With HSE, we obtain for the Si_Hf-Y_Hf complex in o-hafnium dioxide (space group Pca2₁) (remark: the host may rearrange around Si_Hf–Y_Hf(+1)) an ε(+/0) − Ev of 0.66 eV and an Ec − ε(+/0) of 5.42 eV.
With r2SCAN with HSE06 band edges, we obtain for Se on As's site in IrAs3 (space group Im-3) (remark: further charges may be stable) an ε(+/-) − Ev of 0.12 eV and an Ec − ε(+/-) of 0.63 eV.
Calculations on interstitial Y in 2H-YCuO2 (space group P63/mmc) with HSE yield an ε(3+/2+) − Ev of 1.73 eV, an Ec − ε(3+/2+) of 2.21 eV, an ε(2+/+) − Ev of 2.18 eV, an Ec − ε(2+/+) of 1.77 eV, an ε(+/0) − Ev of 2.51 eV and an Ec − ε(+/0) of 1.44 eV.
With PBE0, we obtain for Mg on Zn's site next to a vacancy of Ga in InGaZnO4 (space group P2/m) (an ordered alloy) (remark: the host may rearrange around Mg_Zn–v_Ga(0)) an ε(0/3-) − Ev of 2.05 eV.
With HSE, we obtain for W on Ta's site in AgTaO3 (space group R-3c) an ε(+/0) − Ev of 2.85 eV, an Ec − ε(+/0) of 0.52 eV, an ε(0/-) − Ev of 3.06 eV, an Ec − ε(0/-) of 0.31 eV, an ε(-/2-) − Ev of 3.20 eV and an Ec − ε(-/2-) of 0.18 eV.
Calculations on a Pᵢ center in chalcopyrite GaInP₂ (space group I4̄2d) with HSE yield an ε(+/0) − Ev of 1.11 eV, an Ec − ε(+/0) of 0.85 eV, an ε(0/-) − Ev of 1.33 eV and an Ec − ε(0/-) of 0.64 eV.
Calculations on interstitial H in AgBi4F13 (space group I-4) with DD-RSH-CAM yield an ε(+/-) − Ev of 5.45 eV and an Ec − ε(+/-) of 2.53 eV.
Calculations on F on O's site in BaSr2O3 (space group Immm) (site 2d at 0.5 0 0.5) with HSE yield an ε(+/0) − Ev of 3.92 eV and an Ec − ε(+/0) of 0.00 eV.
With HSE, we obtain for a Tiᵢ center in Mg₂TiO₄ (magnesium orthotitanate) (space group P4₁22) (remark: further charges may be stable) an ε(4+/3+) − Ev of 3.22 eV, an Ec − ε(4+/3+) of 2.01 eV, an ε(3+/2+) − Ev of 4.05 eV and an Ec − ε(3+/2+) of 1.19 eV.
Calculations on a N_O center in anatase titania (space group I4₁/amd) with HSE yield an ε(5+/-) − Ev of 2.12 eV and an Ec − ε(5+/-) of 1.53 eV.
Calculations on an Oᵢ center in Cs₃LiO₁₆Ti₇ (space group P1) with r2SCAN with HSE06 band edges yield an ε(2+/+) − Ev of 0.79 eV, an Ec − ε(2+/+) of 3.77 eV, an ε(+/0) − Ev of 1.49 eV, an Ec − ε(+/0) of 3.07 eV, an ε(0/2-) − Ev of 2.38 eV and an Ec − ε(0/2-) of 2.18 eV.
With HSE, we obtain for a V_Sr center in O₆PtSr₃Zn (space group R3̄c) (remark: further charges may be stable) an ε(-/2-) − Ev of 0.74 eV and an Ec − ε(-/2-) of 3.65 eV.
With r²SCAN, we obtain for the Al_Hf-Sr_Hf complex in HfZrO₄ (HZO) (space group Pc) (compositionally ordered alloy) (remark: the host may rearrange around Al_Hf–Sr_Hf(-1)) an ε(-/3-) − Ev of 1.03 eV.
With HSE, we obtain for a S_F center in PbCl2-type barium fluoride (direct coordinates 0.47 0.25 0.83, Wyckoff symbol 4c) (remark: further charges may be stable) an ε(0/-) − Ev of 4.32 eV and an Ec − ε(0/-) of 4.80 eV.
Calculations on a Sb_Ge center in MgGeAs₂ (magnesium germanium arsenide) (space group I4̄2d) with DD-RSH-CAM yield an ε(+/0) − Ev of 1.49 eV and an Ec − ε(+/0) of 0.24 eV.
With HSE, we obtain for a Te_Al center in amorphous Al₀.₂₈₅₇Mg₀.₁₄₂₉O₀.₅₇₁₄ (mean value for the sites sampled) (remark: this method failed its lab check; a learned potential made the glass) an ε(3+/+) − Ev of 1.14 eV and an Ec − ε(3+/+) of 4.04 eV.
Calculations on a N_Te center in AgIn₃P₂Te₂ (space group P4̄m2) with r2SCAN+rVV10 with HSE06 band edges (remark: further charges may be stable) yield an ε(0/-) − Ev of 0.35 eV and an Ec − ε(0/-) of 0.37 eV.
With r2SCAN+rVV10 with HSE06 band edges, we obtain for a Teᵢ center in K₂Te (potassium telluride) (space group Fm3̄m) (remark: further charges may be stable) an ε(2+/0) − Ev of 0.45 eV, an Ec − ε(2+/0) of 2.54 eV, an ε(0/-) − Ev of 1.87 eV, an Ec − ε(0/-) of 1.12 eV, an ε(-/2-) − Ev of 2.24 eV and an Ec − ε(-/2-) of 0.75 eV.
With r²SCAN, we obtain for Mo on Hf's site in amorphous HfSiO4 (mean over sites) (remark: the same calculation in HSE06 failed its lab check; a learned potential made the glass) an ε(2+/+) − Ev of 1.38 eV, an ε(+/0) − Ev of 2.20 eV and an ε(0/-) − Ev of 3.04 eV.
Calculations on a F_O center in GeO₄Pd (space group C2/m) (atomic position 4i: 0.11, 0, 0.38) with HSE yield an ε(+/0) − Ev of 1.73 eV and an Ec − ε(+/0) of 1.38 eV.
With HSE, we obtain for a F_O center in carlfriesite (CaO₈Te₃) (at (0.1, 0.24, 0.12), Wyckoff 8f) an ε(+/-) − Ev of 2.24 eV and an Ec − ε(+/-) of 1.46 eV.
Calculations on an O_F center in F₂O₃Sr₂Ti (space group P4/nmm) (direct coordinates 0.25 0.25 0.56, Wyckoff symbol 2c) with HSE (remark: further charges may be stable) yield an ε(0/-) − Ev of 0.61 eV and an Ec − ε(0/-) of 3.35 eV.
With r2SCAN+rVV10 with HSE06 band edges, we obtain for a Li_Hg center in stannite Cu₂HgSnTe₄ an ε(0/-) − Ev of 0.03 eV and an Ec − ε(0/-) of 0.36 eV.
With HSE, we obtain for Mg on Sb's site in orthorhombic Sb2Se3 (space group Pnma) (site 4c at 0.03 0.25 0.17) an ε(+/-) − Ev of 0.42 eV and an Ec − ε(+/-) of 1.03 eV.
With HSE, we obtain for a Hᵢ center in Mg₂S₃Sr (space group P3̄m1) an ε(+/-) − Ev of 2.10 eV and an Ec − ε(+/-) of 1.44 eV.
Calculations on Li on Sr's site in SrY2Si3O10 (space group P-1) with HSE (remark: further charges may be stable) yield an ε(0/-) − Ev of 1.04 eV and an Ec − ε(0/-) of 5.78 eV.
Calculations on the Cl_O-F_O complex in monoclinic gallia with HSE (remark: the host may rearrange around Cl_O–F_O(0); at or just beyond a band edge in HSE06) yield an ε(2+/0) − Ev of 4.30 eV and an Ec − ε(2+/0) of -0.12 eV.
Calculations on a Zr_Bi center in BiSbTe₃ (space group P2/m) with DD-RSH-CAM (remark: further charges may be stable) yield an ε(+/0) − Ev of 0.49 eV and an Ec − ε(+/0) of 0.00 eV.
Calculations on an Yᵢ center in CaS₄Y₂ (space group Pnma) with HSE (remark: further charges may be stable) yield an ε(2+/+) − Ev of 2.22 eV and an Ec − ε(2+/+) of 0.25 eV.
With r2SCAN+rVV10 with HSE06 band edges, we obtain for an Asᵢ center in As₃In₄P (space group Pmm2) (remark: further charges may be stable) an ε(3+/+) − Ev of 0.04 eV and an Ec − ε(3+/+) of 0.59 eV.
With DD-RSH-CAM, we obtain for a V_Ag center in Ag₂GaS₄Y (space group P1) (Wyck. 1a, frac. coords. 0.22 0.94 0.44) (remark: further charges may be stable) an ε(+/0) − Ev of 0.10 eV, an Ec − ε(+/0) of 2.10 eV, an ε(0/-) − Ev of 0.61 eV and an Ec − ε(0/-) of 1.60 eV.
Calculations on interstitial N in amorphous Y2O3 (mean over sites) with HSE (remark: this method failed its lab check; a learned potential made the glass) yield an ε(2-/3-) − Ev of 2.68 eV, an Ec − ε(2-/3-) of 2.47 eV, an ε(+/-) − Ev of 2.19 eV, an Ec − ε(+/-) of 2.97 eV, an ε(-/3-) − Ev of 3.08 eV and an Ec − ε(-/3-) of 2.07 eV.